Simulation summary

compound & symmetry & system & functional & remark & result \\
\hline
ZnAl2GeN4 & I-42m & Ga-for-Ge substitution (GaGe) & HSE06 hybrid DFT & further charges may be stable & (+/0) thermodynamic transition level above the valence band edge 0.09 eV; (+/0) thermodynamic transition level below the conduction band edge 4.13 eV; (0/-) thermodynamic transition level above the valence band edge 0.70 eV; (0/-) thermodynamic transition level below the conduction band edge 3.53 eV \\
Sr3Ga2P4 & C2/c & Ga-site vacancy (VGa) & HSE06 hybrid DFT & - & (3+/+) thermodynamic transition level above the valence band edge 0.25 eV; (3+/+) thermodynamic transition level below the conduction band edge 1.52 eV; (+/3-) thermodynamic transition level above the valence band edge 0.83 eV; (+/3-) thermodynamic transition level below the conduction band edge 0.95 eV \\
La4Al2O9 & P2_1/c & Mg-for-Al substitution (MgAl), site 4e at 0.15 0.19 0.62 & DD-RSH-CAM & further charges may be stable & (+/0) thermodynamic transition level above the valence band edge 1.48 eV; (+/0) thermodynamic transition level below the conduction band edge 5.73 eV; (0/-) thermodynamic transition level above the valence band edge 1.99 eV; (0/-) thermodynamic transition level below the conduction band edge 5.21 eV \\
CaY2S4 & Pnma & Ca interstitial (Ca_i) & HSE06 hybrid DFT & further charges may be stable & (2+/+) thermodynamic transition level above the valence band edge 2.34 eV; (2+/+) thermodynamic transition level below the conduction band edge 0.13 eV; (+/0) thermodynamic transition level above the valence band edge 2.43 eV; (+/0) thermodynamic transition level below the conduction band edge 0.03 eV \\
Ag2ZnGeSe4 & I-4 & Ag vacancy, site 2c at 0 0.5 0.25 & DD-RSH-CAM & further charges may be stable & (+/-) thermodynamic transition level above the valence band edge 0.10 eV; (+/-) thermodynamic transition level below the conduction band edge 1.57 eV \\
Cd4SeS3 & R3m & S-site vacancy (VS), site 3a at 0 0 0.56 & HSE06 hybrid DFT & further charges may be stable & (2+/0) thermodynamic transition level above the valence band edge 1.10 eV; (2+/0) thermodynamic transition level below the conduction band edge 0.61 eV \\
K2LiInAs2 & Cmce & Li vacancy & HSE06 hybrid DFT & - & (0/-) thermodynamic transition level above the valence band edge 0.07 eV; (0/-) thermodynamic transition level below the conduction band edge 1.35 eV \\
BeAl2SiN4 & I-42m & Al on the Be site (AlBe) & DD-RSH-CAM & - & (+/0) thermodynamic transition level above the valence band edge 5.59 eV; (+/0) thermodynamic transition level below the conduction band edge 0.07 eV \\
β-Si3N4 & P63/m & Hf on Si's site next to interstitial O & HSE06 hybrid DFT & - & (0/2-) thermodynamic transition level above the valence band edge 2.34 eV; (0/2-) thermodynamic transition level below the conduction band edge 3.44 eV \\
Cu2ZnSnSeS3 & P1 & Li-for-Zn substitution (LiZn) & r²SCAN with HSE06 band edges & - & (0/-) thermodynamic transition level above the valence band edge 0.06 eV; (0/-) thermodynamic transition level below the conduction band edge 1.10 eV \\
B4 zinc(II) oxide & - & As-for-Zn substitution (AsZn) & HSE06 hybrid DFT & - & (3+/+) thermodynamic transition level above the valence band edge 1.76 eV; (3+/+) thermodynamic transition level below the conduction band edge 0.77 eV \\
Mg3TeO6 (magnesium orthotellurate) & R3 & interstitial H atom (H_i) & HSE06 hybrid DFT & - & (+/0) thermodynamic transition level above the valence band edge 4.12 eV; (+/0) thermodynamic transition level below the conduction band edge 0.91 eV; (0/-) thermodynamic transition level above the valence band edge 4.14 eV; (0/-) thermodynamic transition level below the conduction band edge 0.90 eV \\